Task: estimate the SevenNet-0 (machine-learned potential) result for orthorhombic Pd2CuSn in Fmmm.
Answer: conventional cell volume 251.5 Å³ and number of formula units Z 4

Q: What does DFT (PBEsol) give for K2AgCoH6 in P-3m1?
A: The cell volume V is 136.0 Å³, the number of formula units Z is 1 and the volume per atom is 13.60 Å³.

Q: What does r2SCAN+rVV10 give for hexagonal Zr2Br3Cl in P-6m2?
A: The unit cell volume (12 atoms) is 288.1 Å³ and the volume per atom is 24.01 Å³.

Q: What does DFT (PBE) give for monoclinic RbBSe3 in Cc?
A: The volume of the conventional unit cell is 580.0 Å³ and the number of atoms in the cell is 20.

Task: estimate the PET-OMAD-S (machine-learned potential) result for MoWO6 in P4mm.
Answer: volume of the conventional unit cell 111.5 Å³ and number of formula units Z 1

Q: What does DFT (r2SCAN) give for orthorhombic BeHg2SSe2 in Cmc2_1?
A: The unit cell volume (24 atoms) is 562.3 Å³.

Q: What does HISS+SOC give for cubic CaAg5 in F-43m?
A: The cell volume V (24 atoms) is 494.4 Å³.

Q: What does r2SCAN+rVV10 give for triclinic C12H13CuN3O6 in P-1?
A: The conventional cell volume is 653.8 Å³ and the number of atoms in the cell is 70.

Task: estimate the r2SCAN+rVV10 result for hexagonal K4Zn3Ga2Sb3 in P-6m2.
Answer: unit cell volume 362.8 Å³ and number of formula units Z 1

Q: What does PET-OMAD-S (machine-learned potential) give for cubic Ti2MoRu in Fm-3m?
A: The volume of the conventional unit cell (Z = 4) is 234.1 Å³.

Q: What does DFT (r2SCAN) give for tetragonal Hg2PbGeP4 in I-4?
A: The volume of the conventional unit cell is 394.4 Å³ and the number of formula units Z is 2.

Q: What does PBE+D3(BJ) give for orthorhombic MgSnO2 in Imma?
A: The conventional cell volume is 262.4 Å³ and the number of atoms in the cell is 16.

Q: What does r2SCAN+SOC give for orthorhombic Ba3Sr3Zn2 in Immm?
A: The volume of the unit cell (16 atoms) is 724.8 Å³ and the volume per atom is 45.30 Å³.

Task: estimate the MACE-MPA-0 (machine-learned potential) result for tetragonal Cd5SeTe4 in I-4m2.
Answer: unit-cell volume 708.2 Å³ and number of formula units Z 2

Task: estimate the DFT (PBEsol) result for chalcopyrite manganese germanium diarsenide.
Answer: cell volume 358.9 Å³, number of formula units Z 4 and volume per atom 22.43 Å³

Task: estimate the DFT (r2SCAN) result for orthorhombic HfZnSi2 in Pmma.
Answer: unit cell volume (80 atoms) 1359 Å³ and volume per atom 16.99 Å³

Task: estimate the GFN1-xTB (tight binding) result for TaTi4C5 in R-3m.
Answer: unit-cell volume (hexagonal axes, Z = 3) 280.5 Å³

Q: What does DFT (r2SCAN) give for tetragonal ZnBeTe2 in P-4m2?
A: The unit cell volume (4 atoms) is 102.1 Å³.

Q: What does DFT (r2SCAN) give for TaPdAu in Pmmm?
A: The volume of the conventional unit cell (6 atoms) is 97.62 Å³.

Task: estimate the BEEF-vdW result for tetragonal Ta2Nb in I4/mmm.
Answer: volume of the unit cell (Z = 2) 109.7 Å³ and volume per atom 18.28 Å³

Task: estimate the rVV10 result for Sn4TeS7 in P3m1.
Answer: cell volume 300.0 Å³, number of formula units Z 1 and volume per atom 25.00 Å³

Q: What does DFT (r2SCAN) give for orthorhombic Ca4NPTe in Cmcm?
A: The cell volume is 676.1 Å³ and the number of formula units Z is 4.

Task: estimate the DFT (r2SCAN) result for In2Al2PBi3 in P3m1.
Answer: conventional cell volume (8 atoms) 255.7 Å³

Task: estimate the DFT (PBEsol) result for trigonal BaNi4 in P-3.
Answer: conventional cell volume (Z = 3) 286.9 Å³ and volume per atom 19.13 Å³

Task: estimate the DFT (r2SCAN) result for orthorhombic WGe2SiO8 in Cmm2.
Answer: cell volume (Z = 2) 227.9 Å³ and volume per atom 9.498 Å³

Q: What does MACE-MPA-0 (machine-learned potential) give for trigonal Fe2Co3Ga in P-3m1?
A: The cell volume is 141.3 Å³ and the number of atoms in the cell is 12.

Q: What does PET-OMat-S (machine-learned potential) give for orthorhombic Cs2Rb2K3NaS4 in Fmm2?
A: The cell volume is 1684 Å³ and the number of formula units Z is 4.

Q: What does DFT (PBEsol) give for monoclinic magnesium metavanadate in C2/m?
A: The volume of the unit cell is 237.3 Å³, the number of atoms in the cell is 18 and the volume per atom is 13.18 Å³.

Q: What does DFT (r2SCAN) give for tetragonal NbWMo14 in P4/mmm?
A: The volume of the conventional unit cell (Z = 1) is 252.5 Å³.

Task: estimate the GFN1-xTB (tight binding) result for Bi3SbTe6 in R3m.
Answer: unit cell volume (hexagonal axes, 30 atoms) 905.5 Å³ and volume per atom 30.18 Å³

Q: What does DFT (PBEsol) give for tetragonal Sc3In2N5 in I4/mmm?
A: The volume of the unit cell is 235.3 Å³ and the number of formula units Z is 2.

Task: estimate the hybrid DFT (HSE06) result for rhombohedral Ca4N2ClI in R-3m.
Answer: unit cell volume (hexagonal axes) 503.4 Å³ and number of atoms in the cell 24